First-principles data

HSE run on Ag2Cd2In2TeSe5 (P1) finished: volume per atom = 30 Å³/atom
r2SCAN with HSE06 band edges run on Mg₂Si₂As₃P (#5), missing magnesium atom, in the growth limit that most favours this defect finished: defect formation enthalpy with the Fermi energy at midgap = 1.94 eV
r2SCAN+U run on Ni₂SiO₄ olivine finished: average self-force constant of Ni = 200 N/m, average self-force constant of Si = 706 N/m, average self-force constant of O = 292 N/m
DD-RSH-CAM run on Hf7TiO16 (P1), Nb on Hf's site, site 1a at 0.48 0.48 0.5 finished: (0/+1) charge transition level above the VBM = 4.49 eV, (0/+1) charge transition level below the CBM = 1.44 eV
r²SCAN run on ZnGaMoO4 (P4322) finished: magnetic moment = 0.0 μ_B/atom
r2SCAN shifted to the HSE06 gap run on KLiZrS₃ (#11) finished: static refractive index n(0) = 2.31, ε_inf = 5.31, index of refraction at 589 nm = 2.50, long-wavelength refractive-index anisotropy = 0.228, refractive-index anisotropy at 589 nm = 0.353, direct optical absorption onset E_onset at 1 μm⁻¹ = 2.58 eV
r²SCAN run on Fe₃Co₂Ir (#65) finished: N(EF) with SOC = 0.54 per eV per atom, cohesive energy with SOC = 5.10 eV per atom
r2SCAN+U+rVV10 shifted to the HSE06 gap run on Cs₂AgCrCl₆ (#225) finished: static refractive index n(0) = 1.96, ε_inf = 3.84, index of refraction at 589 nm = 2.06, reciprocal dispersive power = 9.9, direct optical absorption onset E_onset at 1 μm⁻¹ = 3.33 eV, calculated E_onset − Eg = 0.45 eV
r²SCAN run on Sr₄CaMn₂O₆S₂ (#115) finished: N(EF) = 0.12 per eV per atom
r²SCAN run on Y2NiN2 (I4/mmm), (110) surface, 9.7 Å film finished: γ_surf = 1.2 J m⁻²
GGA-PBEsol run on Y₄AgIn(110) surface (#123), film thickness 5.0 Å finished: electronic density of states near the Fermi level (within about 0.2 eV) = 1.677 states/eV per atom
r²SCAN run on NaLiNpS₃ (#11) finished: b-axis electron effective mass = 4.5 m₀